{"formula": "FrUF6", "sg": "R-3", "xc": "r2SCAN+U", "hull distance [meV/atom]": 0.0, "D_calc [g cm⁻³]": 5.89}
{"formula": "orthorhombic ScWO₄", "sg": "No. 65", "xc": "DFT-PBEsol", "remark": "without LO-TO splitting", "top zone-centre optical mode [cm-1]": 817}
{"formula": "tetragonal CoNi₄Be", "sg": "No. 123", "xc": "r2SCAN+DMFT at 600 K with a fixed double counting", "share of the density of states projected onto magnetic ions at the poorer gap edge in dynamical mean-field theory (0 if there is no gap or a wide band sets it) [%]": 0.00, "DMFT average long-lived local moment per Co atom [μ_B]": 0.91}
{"formula": "tetragonal Sc₂Ir₅SiB₂", "sg": "No. 127", "xc": "r2SCAN + SOC", "remark": "The undoped crystal's own electrons and holes change the coefficient by 10 μV/K or more up to 10²¹ per cm³ at 300 K, up to 10²¹ at 600 K and up to 10²¹ at 900 K, and the second set's often at heavier doping and lower temperature too. Those values, of which some even have their sign reversed, hang on the overlap, and on giving electrons and holes the same relaxation time. r2SCAN can close a real gap. HSE06 gives these bands no gap", "undoped conductivity σ along lattice vector a divided by scattering time τ at room temperature [×10¹⁸ per Ω m s]": 62, "undoped conductivity σ along lattice vector a divided by scattering time τ at 600 K [×10¹⁸ per Ω m s]": 61, "undoped conductivity σ along lattice vector a divided by scattering time τ at 900 K [×10¹⁸ per Ω m s]": 60, "intrinsic electrical conductivity in the c direction divided by the relaxation time at room temperature [×10¹⁸ per Ω m s]": 470, "intrinsic electrical conductivity in the c direction divided by the relaxation time at 600 K [×10¹⁸ per Ω m s]": 450, "intrinsic electrical conductivity in the c direction divided by the relaxation time at 900 K [×10¹⁸ per Ω m s]": 450}
{"formula": "tetragonal LaInOSe₂", "sg": "No. 129", "xc": "r2SCAN + SOC", "remark": "The undoped crystal's own electrons and holes change the coefficient by 10 μV/K or more up to 10¹⁸ per cm³ at 900 K, and the second set's often at heavier doping and lower temperature too. Those values hang on the gap, and on giving electrons and holes the same relaxation time. r2SCAN usually makes a gap too narrow. HSE06 gives these bands a gap of 1.59 eV", "undoped electrical conductivity over relaxation time at 600 K [×10¹⁸ per Ω m s]": 0.00016, "undoped electrical conductivity over relaxation time at 900 K [×10¹⁸ per Ω m s]": 0.0087}
{"formula": "cubic Ca₄As₂Se", "sg": "No. 227", "xc": "r2SCAN+rVV10", "electron effective mass [m0]": 0.43}
{"formula": "rhombohedral Cs₆OCl₄", "sg": "No. 167", "xc": "r2SCAN+rVV10 shifted to the HSE06 gap", "direct absorption onset at α = 1 μm⁻¹ [eV]": 3.63, "computed onset energy in excess of the band gap E_g [eV]": 0.27, "direct absorption onset at α = 10 μm⁻¹ [eV]": 4.31, "α_direct at λ = 589 nm [per μm]": 0.00, "ideal solar cell efficiency for a 0.5 μm thick absorber with direct absorption only [%]": 1.0}
{"formula": "Ti4Nb3", "sg": "P21/m", "case": "neutral Ti vacancy (site 2 of 4), 28-atom cell", "xc": "DFT-r2SCAN", "density of states within about 0.4 eV of the Fermi energy [states/eV per atom]": 1.304}